CuMg2GaSe4 (I-42m), Cu vacancy by DD-RSH-CAM -> charge-state transition level (−1/0) referenced to the VBM 0.14 eV, charge-state transition level (−1/0) under the CBM 2.91 eV
Sc4Pt2Cu3 (P-3m1) by r2SCAN -> electronic DOS at the Fermi energy 0.62 per eV per atom
junction between AlAs and In0.5625Al0.4375As0.75P0.25 on a (001) In0.1875Ga0.8125As substrate by HSE06+SOC -> CBM of In0.5625Al0.4375As0.75P0.25 relative to AlAs -0.039 eV, VBM of AlAs relative to In0.5625Al0.4375As0.75P0.25 -0.275 eV, computed band gap of AlAs 1.891 eV, computed band gap of In0.5625Al0.4375As0.75P0.25 1.577 eV
Cs2KInSb2 (Ibam) by r2SCAN+rVV10 shifted to the HSE06 gap -> a-axis refractive index at 589 nm 3.08, RI at 589 nm (along b) 3.12, refractive index along the c axis at 589 nm 3.53
U2RuC2 (I4/mmm), (001) surface, 12.3 Å film by r2SCAN -> D(E) averaged from about 0.2 eV below to about 0.2 eV above EF 0.757 states/eV per atom, maximum atom-resolved spin moment 1.120 μB
BaY3Pd (Pm-3m) by PET-OMat-S (machine-learned potential) -> E_form -0.20 eV atom⁻¹
CsUO3 (Pm-3m) by HSE06 -> computed bandgap energy 3.70 eV
orthorhombic lithium orthothiostannate by r2SCAN -> modulus of elasticity in shear 16.3 GPa, E-modulus 42.1 GPa, Poisson's ratio ν 0.29, crystallographic density Dx 2.56 g/cc, bulk modulus 33.3 GPa, AU 0.14; vs expt.: density = 2.6 g/cm³ (orthorhombic, 100 K, X-ray density)
Cs2KAl3Bi3H3 (R3) by PBEsol -> longitudinal wave velocity of the polycrystalline aggregate 2.952 km/s, polycrystalline shear wave velocity 1.711 km/s, Debye temperature from elastic constants 185.7 K
C9H4N3OSTl (P21/c) by r2SCAN+rVV10 -> energy separation ΔE to the next valence band 0.00 eV
NdBr2F (R3m) by r2SCAN+rVV10 (remark: 4f levels left out) -> convex hull distance ΔE_hull 0.0 meV atom⁻¹, crystallographic density Dx 5.24 g/cc
EuZn2P2 (P-3m1) by r2SCAN+U -> average spin moment per Eu atom including induced moments 6.99 μB
Sr3Ag2As4 (C2/m) by r2SCAN+rVV10 -> bulk resistivity times mean free path along the axis where the product is largest 616 ×10⁻¹⁶ Ω m²
NaLuCl4 (Pbcn) by r2SCAN+rVV10 -> magnitude of the Lu quadrupole coupling constant 440 MHz, frequency of the uppermost Lu NQR line 94.3 MHz
monoclinic zirconium(IV) oxide, Y–F defect pair (YZr–FO) by HSE06 -> charge-state transition level (0/+1) referenced to the VBM 0.27 eV, charge-state transition level (0/+1) under the CBM 4.94 eV, charge-state transition level (−1/0) referenced to the VBM 5.18 eV, charge-state transition level (−1/0) under the CBM 0.03 eV
MgInO(PO4) (Pnma) by r2SCAN+rVV10 -> E_form -2.51 eV atom⁻¹
BaMnO3 (P63cm) by r2SCAN+U -> B0 75 GPa
BaYPd2Ga2(11-20) (P-3m1), 6.8 Å thick film by HSE06 -> D(E) averaged from about 0.2 eV below to about 0.2 eV above EF 0.698 states/eV per atom
Y5PtAg2 (Pbam) by r2SCAN -> perceptual lightness L* 77, a* (CIELAB colour) 2, yellowness (b*) 9, CIELAB chroma C* 10
mullite-type Bi2Al4O9, Cl replacing O (ClO), 2d position, fractional coordinates 0, 0.5, 0.5, optimal growth conditions for forming this defect by r2SCAN with HSE06 band edges (remark: further charges may be stable) -> defect formation energy at the valence band maximum (q = +1) -0.31 eV, defect formation energy at the valence band maximum (q = 0) 3.38 eV, defect formation energy at the valence band maximum (q = -1) 7.64 eV
Pm-3m YAg(110) on Cm InGa3N4(010) [wurtzite (11-20)] by r2SCAN+rVV10 -> shortest interatomic distance across the interface 2.16 Å, interface dipole Δ -0.89 eV
La3O3Se (C2/m) by r2SCAN+rVV10 -> specific surface energy of the easiest face in its most favourable termination 0.66 J/m²
LaPdZn2 (R3m) by r2SCAN+D3(BJ)-ATM -> D(E) averaged from about 0.2 eV below to about 0.2 eV above EF 0.645 states/eV per atom, mean Fermi speed 4.215 10⁵ m/s
Tb12Re5C15 (P-62m) by r2SCAN -> real part of the dielectric constant at a wavelength of 633 nm 10, ε2 at 633 nm 14
In2Ga2AlSb5 (I-4m2) by HSE06 -> computed bandgap energy 0.72 eV
PbCd(CO3)2 (R-3) by r2SCAN -> lead 6s occupation number per atom 2.0, barycentre of the filled part of the Pb 6s band referenced to the valence band edge Ev -5.29 eV, lead 6p occupation number per atom 0.8, barycentre of the filled part of the Pb 6p band referenced to the valence band edge Ev -4.15 eV, cadmium 4d occupation number per atom 10, barycentre of the filled part of the Cd 4d band referenced to the valence band edge Ev -6.39 eV
AuSn2Sb2 (Pbam) by r2SCAN+rVV10 -> imaginary part of the interband dielectric function at 3 eV 13, imaginary part of the interband dielectric function at 5 eV 4.1
rutile iridium(IV) oxide, shear strain of +1.12% between the [100] and [001] directions by PBEsol -> lowest optical phonon frequency at Γ (imaginary shown as negative) 177.1 cm-1
LaH2Cl, sheet by HSE06 -> computed width of the largest electronic gap close to EF 3.163 eV, computed energy gap between occupied and unoccupied states 3.163 eV
Ag5As (Cm) by r2SCAN -> E_form 0.07 eV atom⁻¹
U3Cu3Sn4 (I-43d) by r2SCAN -> electronic DOS at the Fermi energy 0.67 per eV per atom
HfZr2N3 (P-3m1) by PBEsol+SOC -> a-axis plasma energy 8.4 eV, c-axis plasma frequency 8.1 eV